First-principles data

SCAN+rVV10 run on Sn₂STe₃ [Cm] finished: unit cell volume = 432.8 Å³, number of atoms in the cell = 12, volume per atom = 36.07 Å³
DFT (r2SCAN) run on Eu5(BO3)3Cl [C2221] finished: unit cell volume (Z = 4) = 1039 Å³, volume per atom = 14.43 Å³
r2SCAN+rVV10 run on CsIr₂In₉ intermetallic [P6/mmm] finished: unit cell volume = 299.0 Å³, number of atoms in the cell = 12
DFT-PBE run on lithium silver rhodium oxide (LiAg₃Rh₂O₆) [C2/m] finished: unit cell volume = 305.3 Å³, number of formula units Z = 2
HSEsol run on w-BAs finished: unit cell volume (Z = 2) = 53.44 Å³
DFT-PBEsol run on La₂Y₆AgAu₃ intermetallic [I4mm] finished: unit cell volume = 623.2 Å³, number of atoms in the cell = 24, volume per atom = 25.97 Å³
DFT (r2SCAN) run on InZn₄Al₂ intermetallic [C2/m] finished: unit cell volume (14 atoms) = 234.9 Å³
AM05 run on RbCaBr₂I [Pmma] finished: volume of the conventional unit cell (Z = 2) = 387.9 Å³, volume per atom = 38.79 Å³
SOGGA run on Ta₈PdPt intermetallic [P1̄] finished: cell volume (10 atoms) = 169.8 Å³
MACE-MPA-0+D3(BJ) (machine-learned potential) run on SO₃ [Ama2] finished: cell volume V (16 atoms) = 218.0 Å³, volume per atom = 13.62 Å³
DFT (r2SCAN) run on Sn₂AsTe [R3̄m] finished: unit cell volume (hexagonal axes, Z = 3) = 330.5 Å³
DFT-PBEsol run on Ba2AlBiO6 [Fm-3m] finished: unit cell volume = 532.8 Å³, number of atoms in the cell = 40